TlAgAcCl5 (thallium silver actinium chloride) [C2/c, #15] was studied in r2SCAN+rVV10, where its Tl 6s orbital occupancy per atom equals 1.9, its VBM-referenced center of mass of the occupied Tl 6s partial DOS equals -3.27 eV, its Tl 6p orbital occupancy per atom equals 0.7, its Ag 4d orbital occupancy per atom equals 9.9, its VBM-referenced center of mass of the occupied Ag 4d partial DOS equals -1.72 eV and its Ac 6d orbital occupancy per atom equals 1.5.
Within r2SCAN with HSE06 band edges, a Zr-on-Si antisite defect (Zr(Si)) in wadeite (K2ZrSi3O9) (Δμ at the growth limit of lowest defect ΔHf) (remark: further charges may be stable) is found to have a defect formation energy ΔHD,q (q = 0, EF = EV) of 2.09 eV and a defect formation energy ΔHD,q (q = -4, EF = EV) of 27.77 eV.
Within DFT-r2SCAN, BaMgGaAl2 [Imm2] is found to have a density of states at the Fermi level of 0.36 per eV per atom.
Within DFT-r2SCAN, CaY2F8 [Cm] is found to have an energy above the convex hull of 51 meV per atom, a cohesive energy per atom of 5.95 eV/atom and a mass per unit volume of 4.35 g cm⁻³.
Within r2SCAN+D3(BJ), the (110) face of ScHfAu4 intermetallic [P4/mmm, #123] (t_film = 7.5 Å) is found to have a workfunction of 4.43 eV.
SiGe7 [P-4m2] (-1% uniaxial strain along [110]) was studied in DFT-r2SCAN, where its lowest q = 0 optical phonon frequency ν_opt (minus sign if imaginary) equals 74.45 cm-1.
Within DFT-r2SCAN, Ag2GaS3 (silver gallium sulfide) [Imm2, #44] (remark: metallic, and in good metals electrons carry most of the heat) is found to have a ratio of bulk to shear moduli (K/G) of 4.04, a longitudinal acoustic velocity of 4.20 km s⁻¹, a vt of 1.81 km s⁻¹, a vm of 2.05 km s⁻¹, a Debye temperature (ΘD) of 218 K and a minimum lattice contribution to the thermal conductivity of 0.56 W/m·K.
Ta2Cr3Cu intermetallic [P6_3/mmc, #194] was studied in DFT-r2SCAN, where its calculated band gap equals 0.00 eV.
ZrRhPt intermetallic [P6_3/mmc, #194] was studied in PET-MAD-S 1.6 (machine-learned potential), where its enthalpy of formation equals -0.98 eV/atom.
Y2Co5Ni5 intermetallic [Pmmm, #47] was studied in DFT-r2SCAN, where its partial DOS of Y 4d states at EF per eV and Y atom equals 0.35, its partial DOS of Co 3d states at EF per eV and Co atom equals 0.82 and its partial DOS of Ni 3d states at EF per eV and Ni atom equals 0.45.
Within DFT-r2SCAN, Sc2MgIr intermetallic [P4/mmm, #123] is found to have a CIELAB lightness L* of 76, a CIE 1976 a* coordinate of -2, a colour coordinate b* of 12 and a C* of 12.
Within DFT-r2SCAN, Ag2GaAlO4 (silver gallium aluminum oxide) [P-3m1, #164] is found to have a principal component of the electric field gradient at the silver site of -17.4 ×10²¹ V/m², an Ag quadrupolar asymmetry parameter ηQ of 0.00, a principal component of the electric field gradient at the gallium site of 2.40 ×10²¹ V/m², a Ga quadrupolar asymmetry parameter ηQ of 0.00, a magnitude of the Ga quadrupole coupling constant of 9.94 MHz and a Ga NQR frequency ν_NQR (highest line) of 4.97 MHz.